{"formula": "Ca(ClO₄)₂·4H₂O", "sg": "P1̄", "xc": "r2SCAN+rVV10 shifted to the HSE06 gap", "refractive index at 589 nm (at 47° from c)": 1.55, "refractive index at 589 nm (at 32° from a)": 1.56, "refractive index at 589 nm (at 42° from b)": 1.57}
{"formula": "MgHg2S3", "sg": "Cc", "case": "+2.4% uniaxial strain along [010]", "xc": "DFT (PBEsol)", "theoretical band gap [eV]": 0.55}
{"formula": "RaFeO₂Br", "sg": "Cmcm", "xc": "r2SCAN+U", "theoretical least direct gap [eV]": 0.75, "theoretical band gap with spin-orbit coupling [eV]": 0.75}
{"formula": "Pca2₁ HfO₂(100)/P6₃mc ZnO(101̄0) interface", "xc": "r2SCAN+rVV10", "work of separation [J/m²]": 1.85, "shortest distance across [Å]": 1.96, "interface dipole [eV]": 0.555}
{"formula": "AuSb₄Te₇", "sg": "P3̄m1", "xc": "r2SCAN+rVV10", "resistivity times mean free path along worst axis [×10⁻¹⁶ Ω m²]": 139}
{"formula": "K2RbSc3S6", "sg": "Cm", "xc": "DFT (PBEsol)", "remark": "without LO-TO splitting", "top optical phonon [cm-1]": 333}
{"formula": "SrAg4P2", "sg": "R-3m", "xc": "PET-OMat-S (machine-learned potential)", "energy of formation [eV/atom]": -0.28}
{"formula": "ordered Mg₀.₂Cd₀.₈O", "sg": "I4/m", "case": "biaxial ε∥ = +1%, (100) plane", "xc": "HSE06 hybrid DFT", "lowest optical phonon at the zone centre (negative if imaginary) [cm⁻¹]": -50.41}
{"formula": "P6₃/mmc Co(0001)/P6₃mc CuI(0001)B interface, coincidence cell 3", "xc": "r2SCAN+rVV10", "remark": "this method failed a lab check: work of separation", "work of separation [J/m²]": 1.28}
{"formula": "Rb2SeCl6", "sg": "Fm-3m", "case": "at 300 K", "xc": "r2SCAN+rVV10", "median free path (heat carriers) [nm]": 4.1, "median speed (heat carriers) [km/s]": 1.8, "median lifetime (heat carriers) [ps]": 2.4}
{"formula": "Y₃Rh₉Si₂Sb₃", "sg": "P6̄2m", "xc": "r2SCAN meta-GGA", "electrons per atom (filled shells, Sb 5s)": 1.5, "band centre from the Fermi level (filled shells, Sb 5s) [eV]": -10.68, "electrons per atom (filled shells, Sb 5p)": 3.2, "band centre from the Fermi level (filled shells, Sb 5p) [eV]": -4.62}
{"formula": "Zr5In2Ge2", "sg": "Cmce", "xc": "r2SCAN meta-GGA", "electrons per atom (filled shells, Zr 4d)": 3.1, "band centre from the Fermi level (filled shells, Zr 4d) [eV]": -1.74, "electrons per atom (filled shells, In 5s)": 1.2, "band centre from the Fermi level (filled shells, In 5s) [eV]": -5.77, "electrons per atom (filled shells, In 5p)": 2.3, "band centre from the Fermi level (filled shells, In 5p) [eV]": -1.93}